Calculated properties

r²SCAN predicts that trigonal C2SiZr (P3m1) (remark: doubtful) has a direction-averaged hole mass mh (harmonic mean) of 0.430 m0. r²SCAN gives hexagonal Ir3P2Sc3Si (P-62m) a cell volume per atom of 15.2 Å³ per atom. GGA-PBEsol predicts that hexagonal La2O3 (P-3m1) (at 10 GPa) has a lowest optical phonon frequency at Γ (imaginary shown as negative) of 117.5 1/cm, a direction-averaged lattice contribution to the thermal conductivity at room temperature of 11.48 W/(m·K), a lattice thermal conductivity κ⊥ (normal to c) at room temperature of 10.56 W/(m·K), a lattice thermal conductivity parallel to c (300 K) of 13.34 W/(m·K) and a κl,avg (300 K, no isotope scattering) of 11.49 W/(m·K). GGA-PBEsol gives cubic H3PtSr (Pm-3m) a ρ of 8.63 g/cm³ and a DOS(EF) of 0.14 per eV per atom.